Computed values

formula & symmetry & system & method & minimum optical phonon frequency ω$_{min}$ at the Γ point (imaginary modes negative) [cm-1] \\
\hline
rhombohedral ordered In$_{0.2}$Al$_{0.8}$P & R3m & at 4.5 GPa & PET-OMAD-S (machine-learned potential) & 44.75 \\